Calculated properties

* Fe6PtPdIr2 (space group No. 99): HSE06 (remark: not the ground state; doubtful: it relaxed to a cell whose proportions differ from the given one's by over 8%) magnetic moment 22.21 μB/formula unit
* Ti2AgAl3 (space group No. 194): WC (remark: another spin order may be lower) magnetic moment 0.91 μB/formula unit
* Mg5PrY2 (space group No. 139): GGA-PBEsol (remark: doubtful; another spin order may be lower) magnetic moment 2.39 μB/formula unit
* Rb2V3O8 (space group No. 100): r2SCAN+U+rVV10 (remark: the magnetic order is undecided) magnetic moment 1.00 μB/formula unit
* MgPdTe (space group F-43m): r²SCAN magnetic moment 0.00 μB/formula unit
* PuTe (space group No. 221): PBEsol+SOC magnetic moment 5.56 μB/formula unit
* P2I3Cl11 (space group No. 8): r2SCAN+D4 magnetic moment 0.00 μB/formula unit
* Sn2IrO6 (space group No. 31): r2SCAN+rVV10 (remark: the magnetic order is undecided) magnetic moment 0.66 μB/formula unit